compound & space group & system & theory & remark & result \\
\hline
GaAlP2 & I-42d & - & DFT-r2SCAN & - & average Bader charge of Ga 0.92 e; average Bader charge of Al 2.19 e; average Bader charge of P -1.55 e \\
lead sulphide & Cmcm & holes & HSE06 + spin-orbit coupling & - & (PF/τ)_max (300 K) 14 ×10¹⁰ W/(m K² s); (PF/τ)_max (600 K) 40 ×10¹⁰ W/(m K² s); (PF/τ)_max (900 K) 78 ×10¹⁰ W/(m K² s) \\
Fe$_4$RuIr$_5$ & P4/mmm & - & DFT-r2SCAN & - & atomic volume 13 Å³ per atom \\
SrMgO$_2$ & P4/nmm & - & rigid-ion Morse (force field) & without LO-TO splitting & top zone-centre optical mode 675 cm-1 \\
Y$_2$ScIrO$_6$ & P2$_1$/c & - & DFT-HSE06 & - & calculated direct band gap 3.74 eV \\
Pb(111) deposited on LaAlO$_3$(10$\bar{1}$4) & - & - & r2SCAN+rVV10 with HSE06 band edges & - & electron injection barrier 1.42 eV \\
C$_8$H$_{14}$Cl$_2$Cu$_2$N$_4$S$_2$ & P2$_1$/c & - & DFT-HSE06 & - & calculated direct band gap 2.59 eV; calculated band gap with SOC 2.57 eV \\
YPd$_9$In$_2$ & P4/mmm & neutral Y-on-In antisite (Y$_{In}$), 24-atom supercell, elemental reference states & DFT-HSE06 & doubtful: it includes the strain energy of another functional's geometry & defect formation enthalpy ΔH$_f$ -1.9 eV \\
Rh(001) on C(110) (diamond structure) & - & - & r2SCAN+rVV10 with HSE06 band edges & - & electron injection barrier 4.09 eV \\
WFeNi6 & P4/mmm & at 7.5 GPa & DFT (LDA) & - & DOS within ~0.2 eV of E$_F$ 1.230 states/eV per atom; DOS spin polarization near E$_F$ -45.75 %; largest atomic spin magnetic moment 2.762 μB \\
HfVSi & P4/nmm & - & DFT-PBEsol & - & intrinsic resistivity at 300 K 17 μΩ cm \\
Cu6Hg3As4S12 & R3 & Cu vacancy, site 9b at 0.03 0.6 0, in the growth that favours it most & r2SCAN with HSE06 band edges & - & defect formation energy at mid-gap 0.03 eV \\
Y$_3$Ga$_5$HfO$_{14}$ & P321 & - & DFT-r2SCAN & - & energy above the convex hull 75 meV atom⁻¹; E$_{coh}$ 6.03 eV atom⁻¹; mass density 5.97 g/cm3; ΔH$_f$ (incl. SOC) -2.873 eV atom⁻¹ \\
Mg$_6$InGa & P4/mmm & - & DFT-r2SCAN & - & unscreened intraband plasma energy 7.60 eV; lowest bare plasma energy over all polarisations 7.55 eV; lowest bulk plasmon energy 11.78 eV; localized surface plasmon resonance quality factor −ε$_1$/ε$_2$ at 633 nm 1.6; solar absorptance α$_s$ (opaque) 17 %; VLT (10 nm film) 19 % \\
β-VO(SO4) & Pnma & - & Boltzmann equation in the hybrid HSE06 & without scattering by spins & anisotropy factor κ$_{lat}$(max)/κ$_{lat}$(min) at T = 300 K from the BTE with the HSE06 hybrid functional 1.68; HSE06 Boltzmann-transport lattice thermal conductivity κ$_l$ along the poorest-conducting direction at 300 K 2.79 W/(m K); HSE06 lattice thermal conductivity κ$_{lat}$ at 300 K, averaged over x, y and z 3.6 W/(m K) \\
Sr4Sn4O11 & P1 & holes & r2SCAN + spin-orbit coupling & - & thermopower at 300 K for a doping level of 1e+18 cm⁻³ 540 μV K⁻¹; thermopower at 300 K for a doping level of 1e+19 cm⁻³ 343 μV K⁻¹; thermopower at 300 K for a doping level of 1e+20 cm⁻³ 155 μV K⁻¹; thermopower at 300 K for a doping level of 1e+21 cm⁻³ 25 μV K⁻¹ \\